| formula | space group | method | result |
|---|---|---|---|
| Rh2ScSb | I4/mmm, No. 139 | r2SCAN meta-GGA | formation energy relative to the convex hull 25 meV/atom; atomization energy per atom 5.23 eV per atom; electronic density of states at the Fermi level N(E_F) 0.37 per eV per atom; bare electronic specific heat coefficient γ 3.44 mJ/(mol K²); mass per unit volume 9.41 g cm⁻³; energy of formation including the spin-orbit interaction -0.859 eV per atom |
| Zn3Sc2Y4C3 | C2/c, No. 15 | r2SCAN meta-GGA | formation energy relative to the convex hull 97 meV/atom; atomization energy per atom 4.72 eV per atom; electronic density of states at the Fermi level N(E_F) 0.62 per eV per atom; bare electronic specific heat coefficient γ 17.5 mJ/(mol K²); mass per unit volume 4.85 g cm⁻³ |
| SnInHf4 | Cmmm, No. 65 | r2SCAN meta-GGA | formation energy relative to the convex hull 44 meV/atom; atomization energy per atom 5.45 eV per atom; electronic density of states at the Fermi level N(E_F) 0.40 per eV per atom; bare electronic specific heat coefficient γ 5.64 mJ/(mol K²); mass per unit volume 12.07 g cm⁻³; energy of formation including the spin-orbit interaction -0.267 eV per atom |
| C24H24Cl6Sb | P-1, No. 2 | r²SCAN+rVV10 | formation energy relative to the convex hull 93 meV/atom; atomization energy per atom 4.76 eV per atom; electronic density of states at the Fermi level N(E_F) 0.04 per eV per atom; bare electronic specific heat coefficient γ 6.0 mJ/(mol K²); mass per unit volume 1.78 g cm⁻³; energy of formation including the spin-orbit interaction -0.178 eV per atom |
| ZnCo2Zr8 | C2/m, No. 12 | r2SCAN meta-GGA | formation energy relative to the convex hull 78 meV/atom; atomization energy per atom 5.23 eV per atom; electronic density of states at the Fermi level N(E_F) 0.53 per eV per atom; bare electronic specific heat coefficient γ 13.9 mJ/(mol K²); mass per unit volume 6.86 g cm⁻³ |
| In7Ir2Zr | I4/mmm, No. 139 | r2SCAN meta-GGA | formation energy relative to the convex hull 29 meV/atom; atomization energy per atom 3.99 eV per atom; electronic density of states at the Fermi level N(E_F) 0.30 per eV per atom; bare electronic specific heat coefficient γ 7.1 mJ/(mol K²); mass per unit volume 9.78 g cm⁻³; energy of formation including the spin-orbit interaction -0.317 eV per atom |
| RePuB4 | Pbam, No. 55 | r2SCAN meta-GGA | formation energy relative to the convex hull 0.0 meV/atom; atomization energy per atom 6.49 eV per atom; electronic density of states at the Fermi level N(E_F) 0.26 per eV per atom; bare electronic specific heat coefficient γ 3.66 mJ/(mol K²); mass per unit volume 12.57 g cm⁻³; energy of formation including the spin-orbit interaction -0.576 eV per atom |
| Ni14CrSi | P4/mmm, No. 123 | r2SCAN meta-GGA | formation energy relative to the convex hull 32 meV/atom; atomization energy per atom 4.66 eV per atom; electronic density of states at the Fermi level N(E_F) 1.10 per eV per atom; bare electronic specific heat coefficient γ 41.4 mJ/(mol K²); mass per unit volume 8.80 g cm⁻³ |
| Sn2RuHf6 | P-62m, No. 189 | r2SCAN meta-GGA | formation energy relative to the convex hull 20 meV/atom; atomization energy per atom 6.09 eV per atom; electronic density of states at the Fermi level N(E_F) 0.81 per eV per atom; bare electronic specific heat coefficient γ 17.10 mJ/(mol K²); mass per unit volume 12.34 g cm⁻³; energy of formation including the spin-orbit interaction -0.433 eV per atom |
| AuZrHf | P4/mmm, No. 123 | r2SCAN meta-GGA | formation energy relative to the convex hull 5 meV/atom; atomization energy per atom 5.62 eV per atom; electronic density of states at the Fermi level N(E_F) 0.37 per eV per atom; bare electronic specific heat coefficient γ 2.64 mJ/(mol K²); mass per unit volume 12.47 g cm⁻³; energy of formation including the spin-orbit interaction -0.476 eV per atom |
| BaRh2Ga5 | Immm | r2SCAN meta-GGA | formation energy relative to the convex hull 35 meV/atom; atomization energy per atom 3.99 eV per atom; electronic density of states at the Fermi level N(E_F) 0.42 per eV per atom; bare electronic specific heat coefficient γ 7.92 mJ/(mol K²); mass per unit volume 7.26 g cm⁻³ |
| Ag2I2Cl5 | C2/m, No. 12 | r²SCAN+rVV10 | formation energy relative to the convex hull 92 meV/atom; atomization energy per atom 2.14 eV per atom; electronic density of states at the Fermi level N(E_F) 0.39 per eV per atom; bare electronic specific heat coefficient γ 8.28 mJ/(mol K²); mass per unit volume 3.75 g cm⁻³; energy of formation including the spin-orbit interaction -0.382 eV per atom |
| Ni2NaRb3Cl9 | P-3m1, No. 164 | r²SCAN+U+rVV10 | formation energy relative to the convex hull 65 meV/atom; electronic density of states at the Fermi level N(E_F) 0.23 per eV per atom; bare electronic specific heat coefficient γ 8.1 mJ/(mol K²); mass per unit volume 3.28 g cm⁻³ |
| Zn6Mg3Sr2 | Cmmm, No. 65 | r2SCAN meta-GGA | formation energy relative to the convex hull 75 meV/atom; atomization energy per atom 1.72 eV per atom; electronic density of states at the Fermi level N(E_F) 0.48 per eV per atom; bare electronic specific heat coefficient γ 12.3 mJ/(mol K²); mass per unit volume 4.10 g cm⁻³ |
| Ni20Mn3P6 | Fm-3m, No. 225 | r2SCAN meta-GGA | formation energy relative to the convex hull 0.0 meV/atom; atomization energy per atom 4.68 eV per atom; electronic density of states at the Fermi level N(E_F) 0.23 per eV per atom; bare electronic specific heat coefficient γ 15.7 mJ/(mol K²); mass per unit volume 7.70 g cm⁻³ |
| TiMn7Ca7SrO23 | P1, No. 1 | r²SCAN+U | formation energy relative to the convex hull 46 meV/atom; electronic density of states at the Fermi level N(E_F) 0.08 per eV per atom; bare electronic specific heat coefficient γ 7.4 mJ/(mol K²); mass per unit volume 4.53 g cm⁻³ |
| GaPtScGe | Cmc2_1, No. 36 | r2SCAN meta-GGA | formation energy relative to the convex hull 67 meV/atom; atomization energy per atom 4.95 eV per atom; electronic density of states at the Fermi level N(E_F) 0.41 per eV per atom; bare electronic specific heat coefficient γ 3.84 mJ/(mol K²); mass per unit volume 9.39 g cm⁻³; energy of formation including the spin-orbit interaction -0.832 eV per atom |
| GaPtTe4 | C2/m, No. 12 | r²SCAN+rVV10 | formation energy relative to the convex hull 75 meV/atom; atomization energy per atom 3.50 eV per atom; electronic density of states at the Fermi level N(E_F) 0.35 per eV per atom; bare electronic specific heat coefficient γ 4.98 mJ/(mol K²); mass per unit volume 8.30 g cm⁻³; energy of formation including the spin-orbit interaction -0.293 eV per atom |
| Pt2Sr3Si4 | C2/m, No. 12 | r2SCAN meta-GGA | formation energy relative to the convex hull 23 meV/atom; atomization energy per atom 4.82 eV per atom; electronic density of states at the Fermi level N(E_F) 0.26 per eV per atom; bare electronic specific heat coefficient γ 5.40 mJ/(mol K²); mass per unit volume 6.07 g cm⁻³; energy of formation including the spin-orbit interaction -0.876 eV per atom |
| GaPd2CaSi | P4/nmm, No. 129 | r2SCAN meta-GGA | formation energy relative to the convex hull 4 meV/atom; atomization energy per atom 4.35 eV per atom; electronic density of states at the Fermi level N(E_F) 0.53 per eV per atom; bare electronic specific heat coefficient γ 6.25 mJ/(mol K²); mass per unit volume 6.45 g cm⁻³ |
| Ga4IrSr | Cmcm, No. 63 | r2SCAN meta-GGA | formation energy relative to the convex hull 83 meV/atom; atomization energy per atom 3.87 eV per atom; electronic density of states at the Fermi level N(E_F) 0.38 per eV per atom; bare electronic specific heat coefficient γ 5.40 mJ/(mol K²); mass per unit volume 7.93 g cm⁻³; energy of formation including the spin-orbit interaction -0.483 eV per atom |
| Y3Pd3Al8 | C2/m | r2SCAN meta-GGA | formation energy relative to the convex hull 48 meV/atom; atomization energy per atom 4.55 eV per atom; electronic density of states at the Fermi level N(E_F) 0.32 per eV per atom; bare electronic specific heat coefficient γ 10.6 mJ/(mol K²); mass per unit volume 5.17 g cm⁻³ |
| InZr3C | Cmcm, No. 63 | r2SCAN meta-GGA | formation energy relative to the convex hull 0.0 meV/atom; atomization energy per atom 6.10 eV per atom; electronic density of states at the Fermi level N(E_F) 0.61 per eV per atom; bare electronic specific heat coefficient γ 7.25 mJ/(mol K²); mass per unit volume 6.94 g cm⁻³ |
| Sr3AgZn3 | C2/m | r2SCAN meta-GGA | formation energy relative to the convex hull 23 meV/atom; atomization energy per atom 2.03 eV per atom; electronic density of states at the Fermi level N(E_F) 0.72 per eV per atom; bare electronic specific heat coefficient γ 11.83 mJ/(mol K²); mass per unit volume 4.74 g cm⁻³ |